{"compound": "Ga3InPt4La2", "space_group": "P-4m2, No. 115", "method": "r²SCAN", "In NQCC (absolute value) [MHz]": 111, "highest pure quadrupole resonance frequency of indium [MHz]": 18.5}
{"compound": "RuCr2Sr6O12", "space_group": "P-1, No. 2", "method": "r2SCAN+U", "Ru NQCC (absolute value) [MHz]": 13.6, "highest pure quadrupole resonance frequency of ruthenium [MHz]": 3.80}
{"compound": "HfIn2I2Br4", "space_group": "C2/m, No. 12", "method": "r2SCAN+rVV10", "Hf NQCC (absolute value) [MHz]": 897, "highest pure quadrupole resonance frequency of hafnium [MHz]": 192, "zz component of the I electric-field-gradient tensor in its principal axis system [×10²¹ V/m²]": 15.5, "iodine electric field gradient (EFG) asymmetry parameter": 0.16, "I NQCC (absolute value) [MHz]": 258, "highest pure quadrupole resonance frequency of iodine [MHz]": 76.9}
{"compound": "magnesiochromite (magnesium chromite)", "method": "r2SCAN+U", "Cr NQCC (absolute value) [MHz]": 3.12, "highest pure quadrupole resonance frequency of chromium [MHz]": 1.58, "zz component of the O electric-field-gradient tensor in its principal axis system [×10²¹ V/m²]": -0.95, "oxygen electric field gradient (EFG) asymmetry parameter": 0.05, "O NQCC (absolute value) [MHz]": 0.586, "highest pure quadrupole resonance frequency of oxygen [MHz]": 0.176}
{"compound": "SnPd2Sr", "space_group": "Pnma, No. 62", "method": "r²SCAN", "Pd NQCC (absolute value) [MHz]": 108, "highest pure quadrupole resonance frequency of palladium [MHz]": 29.2, "zz component of the Sn electric-field-gradient tensor in its principal axis system [×10²¹ V/m²]": 9.97, "tin electric field gradient (EFG) asymmetry parameter": 0.48}
{"compound": "Cu2V", "space_group": "I4/mmm, No. 139", "method": "r²SCAN", "Cu NQCC (absolute value) [MHz]": 1.42, "highest pure quadrupole resonance frequency of copper [MHz]": 0.709}
{"compound": "O2Bi2F7", "space_group": "C2/m, No. 12", "method": "r2SCAN+rVV10", "O NQCC (absolute value) [MHz]": 7.33, "highest pure quadrupole resonance frequency of oxygen [MHz]": 2.07}
{"compound": "GaCoNb6", "space_group": "Pm-3, No. 200", "method": "r²SCAN", "Co NQCC (absolute value) [MHz]": 6.85, "highest pure quadrupole resonance frequency of cobalt [MHz]": 1.40, "zz component of the Ga electric-field-gradient tensor in its principal axis system [×10²¹ V/m²]": -0.25, "gallium electric field gradient (EFG) asymmetry parameter": 0.35, "Ga NQCC (absolute value) [MHz]": 1.03, "highest pure quadrupole resonance frequency of gallium [MHz]": 0.524}
{"compound": "AlNaRb2O3", "space_group": "C2/m, No. 12", "method": "r²SCAN", "Al NQCC (absolute value) [MHz]": 11.0, "highest pure quadrupole resonance frequency of aluminum [MHz]": 3.29}
{"compound": "PdBa6Sb2", "space_group": "P-62m, No. 189", "method": "r2SCAN+rVV10", "Sb NQCC (absolute value) [MHz]": 21.1, "highest pure quadrupole resonance frequency of antimony [MHz]": 6.33}
{"compound": "PdPtCuIn", "space_group": "Pmmm", "method": "r²SCAN", "Cu NQCC (absolute value) [MHz]": 16.1, "highest pure quadrupole resonance frequency of copper [MHz]": 8.26, "zz component of the In electric-field-gradient tensor in its principal axis system [×10²¹ V/m²]": 3.91, "indium electric field gradient (EFG) asymmetry parameter": 0.64, "In NQCC (absolute value) [MHz]": 72.9, "highest pure quadrupole resonance frequency of indium [MHz]": 11.7}
{"compound": "AlGaZnSc", "space_group": "Pmmm, No. 47", "method": "r²SCAN", "Zn NQCC (absolute value) [MHz]": 7.43, "highest pure quadrupole resonance frequency of zinc [MHz]": 2.01, "zz component of the Ga electric-field-gradient tensor in its principal axis system [×10²¹ V/m²]": 6.44, "gallium electric field gradient (EFG) asymmetry parameter": 0.21, "Ga NQCC (absolute value) [MHz]": 26.6, "highest pure quadrupole resonance frequency of gallium [MHz]": 13.4}